Compound, Symmetry, Method, Result
ThNiIn, P-62m, DFT-r2SCAN, superconducting pairing gap 0.036 meV; London penetration depth λL 80 nm; ξ 1500 nm; γ (with electron-phonon mass enhancement) 5.6 mJ/(K² mol of formula units); total DOS at the Fermi level (both spins) 0.56 per eV per atom; unscreened plasma frequency 2.9 eV
aurostibite (AuSb2), -, DFT-r2SCAN, superconducting pairing gap 0.019 meV; London penetration depth λL 48 nm; ξ 6300 nm; γ (with electron-phonon mass enhancement) 3.7 mJ/(K² mol of formula units); total DOS at the Fermi level (both spins) 0.38 per eV per atom; unscreened plasma frequency 4.9 eV
Y3Rh2AgIn3, P-62m, DFT-r2SCAN, superconducting pairing gap 0.060 meV; London penetration depth λL 57 nm; ξ 1200 nm; γ (with electron-phonon mass enhancement) 17 mJ/(K² mol of formula units); total DOS at the Fermi level (both spins) 0.57 per eV per atom; unscreened plasma frequency 4.2 eV
Ca2IrAl3, P63/mmc, DFT-r2SCAN, superconducting pairing gap 0.072 meV; London penetration depth λL 70 nm; ξ 850 nm; γ (with electron-phonon mass enhancement) 9.6 mJ/(K² mol of formula units); total DOS at the Fermi level (both spins) 0.48 per eV per atom; unscreened plasma frequency 3.3 eV
LaAuSb2, P4/nmm, PBEsol + spin-orbit coupling, superconducting pairing gap 0.084 meV; London penetration depth λL 60 nm; ξ 1000 nm; γ (with electron-phonon mass enhancement) 6.1 mJ/(K² mol of formula units); total DOS at the Fermi level (both spins) 0.43 per eV per atom; unscreened plasma frequency 4.0 eV
LiO2, Immm, DFT-r2SCAN, superconducting pairing gap 0.58 meV; relative spread of the superconducting gap 210 %; London penetration depth λL 73 nm; ξ 79 nm; γ (with electron-phonon mass enhancement) 3.8 mJ/(K² mol of formula units); total DOS at the Fermi level (both spins) 0.33 per eV per atom